Crystal; Space group; Theory; Remark; Net magnetic moment [μB/atom]
cubic Rb2LiEuI6; Fm-3m, No. 225; r2SCAN+rVV10; -; 0.60
Fr4TcO5; I4; r²SCAN; -; 0.10
orthorhombic vanadium(IV) telluride; Pnnm, No. 58; r²SCAN; not the ground state; 0.00
Fe5NbO10; P-1; r2SCAN+U; -; 0.31
Y2Pa2Se7; Imm2; r²SCAN; -; 0.00
hexagonal MoRu3Co2; P-6m2, No. 187; PBEsol+SOC; -; 0.38
tetragonal SrFeRhAs2; I-4m2, No. 119; r²SCAN; -; 0.00
orthorhombic Nb11MnSi24; C222, No. 21; r²SCAN; the magnetic order is undecided; 0.06